Simulation summary

crystal	space group	method	result
brandtite Ca₂Mn(AsO₄)₂·2H₂O	-	r2SCAN+U	largest spin moment within a sphere 4.25 μB; best other order less best altermagnet -1.9 meV per magnetic atom
TiV	No. 129	r2SCAN	largest spin moment within a sphere 1.58 μB
TlPaCl₅	No. 15	r2SCAN+rVV10	largest spin moment within a sphere 0.91 μB; mean spin splitting in the top 1 eV of filled states 0.004 eV; mean spin splitting in the bottom 1 eV of empty states 0.008 eV; best other order less best altermagnet 0.0 meV per magnetic atom
Fr2EuAgF6	Fm-3m	r2SCAN	largest spin moment within a sphere 5.94 μB
Sc₆Co₂As	No. 71	r2SCAN	largest spin moment within a sphere 0.50 μB
BaCaGdSbO6	C2/c	r2SCAN	largest spin moment within a sphere 6.82 μB; mean spin splitting in the top 1 eV of filled states 0.024 eV; mean spin splitting in the bottom 1 eV of empty states 0.010 eV; best other order less best altermagnet 0.0 meV per magnetic atom
Bi₃CrO₇	No. 20	r2SCAN+U	largest spin moment within a sphere 2.06 μB; best other order less best altermagnet -169 meV per magnetic atom
YMnW2O8	P-1	r2SCAN+U	largest spin moment within a sphere 4.14 μB